[PBEsol] Fe3PdN (No. 221): mean current spin polarization ⟨P⟩ (e-ph scattering only) = 32 %, maximum current spin polarization in any direction (electron–phonon scattering only) = 32 %, unsigned mean current spin polarisation with phonon scattering alone = 32 %, phonon-limited electrical resistivity at 300 K in the lowest-resistivity direction = 30.99 μΩ·cm